{"compound": "Cu1 Si3 Sr2", "space_group": "#191", "method": "DFT-r2SCAN", "magnetic moment [μB/formula unit]": 0.00}
{"compound": "N1 Na3", "space_group": "#166", "method": "r2SCAN+rVV10", "total magnetic moment [μB/formula unit]": 0.00}
{"compound": "InSiSe3", "space_group": "R-3", "method": "r2SCAN+rVV10", "total magnetic moment per formula unit [μB]": 0.00}
{"compound": "H6 In1 Mn1 V1", "space_group": "#149", "method": "DFT-PBEsol", "remark": "another spin order may be lower", "total spin moment [μB per formula unit]": 0.98}
{"compound": "Ba1 O6 Pa1 U1", "space_group": "#129", "method": "DFT-r2SCAN", "remark": "the magnetic order is undecided", "magnetic moment per formula unit [μB]": 1.00}
{"compound": "KAgAu", "space_group": "Cmcm", "method": "r2SCAN+rVV10", "magnetic moment [μB/formula unit]": 0.00}
{"compound": "Ca3Si8P14", "space_group": "P21/c", "method": "DFT-HSE06", "total spin moment [μB/formula unit]": 0.00}
{"compound": "Al2 Ga1 Pd2", "space_group": "#164", "method": "DFT-PBE", "magnetic moment [μB/formula unit]": 0.00}
{"compound": "Ba1 Pb1 Se6 V2", "space_group": "#187", "method": "DFT-HSE06", "remark": "another spin order may be lower", "magnetic moment [μB/formula unit]": 2.00}
{"compound": "Cl12 Cs4 K1 Pu3", "space_group": "#229", "method": "r2SCAN+U", "total spin moment [μB/formula unit]": 17.0}
{"compound": "O3 V7", "space_group": "#12", "method": "DFT-r2SCAN", "magnetic moment [μB per formula unit]": 0.00}
{"compound": "Cu2 O5 Sr2", "space_group": "#13", "method": "r2SCANh", "total spin moment [μB per formula unit]": 0.00}